DFT results

formula; symmetry; theory; result
Cu4BaAs3; P4/mmm; r2SCAN; "conventional cell volume 150.8 Å³; number of formula units Z 1"
WC-type molybdenum mononitride; -; BLYP; "cell volume 21.33 Å³; number of atoms in the cell 2"
Ga2InTe3; C2/m; r2SCAN+rVV10; volume of the unit cell (Z = 4) 772.1 Å³
NaCeMgBr6; P-31c; r2SCAN+U; "unit cell volume 577.8 Å³; number of formula units Z 2"
AlSbO4 (aluminum antimonate); Cmmm; HSE06; "unit cell volume 121.8 Å³; number of atoms in the cell 12"
Zr2Cu3In2; R-3m; SevenNet-l3i5 (machine-learned potential); "unit cell volume (hexagonal axes) 401.3 Å³; number of formula units Z 3; volume per atom 19.11 Å³"
MnMgTe4; P2_1/c; r2SCAN+rVV10; "cell volume V 339.7 Å³; number of atoms in the cell 12"
Pt2Ge3; Pnma; PBEsol; conventional cell volume (Z = 4) 346.4 Å³
CrVCoSi; F-43m; r2SCAN; cell volume V (Z = 4) 179.7 Å³
Cs2MnS2; Ibam; r2SCAN; unit cell volume (Z = 4) 658.2 Å³
Be2C (beryllium carbide); Fm-3m; r2SCAN+rVV10; unit-cell volume (Z = 4) 80.94 Å³
NiFe2Zr8; C2/m; r2SCAN; "conventional cell volume 430.5 Å³; number of atoms in the cell 22; volume per atom 19.57 Å³"
Ta2CoCuSn2; P3m1; PBE; volume of the unit cell (Z = 1) 103.6 Å³
Pd3Sc2Ca; P4/mmm; r2SCAN+rVV10; "cell volume V 113.4 Å³; number of formula units Z 1"
Mg5ZnS2Se2Te2; P1; HSE06; "cell volume (12 atoms) 319.6 Å³; volume per atom 26.64 Å³"
grossular garnet Al2Ca3Si3O12; -; LDA; cell volume (Z = 8) 1606 Å³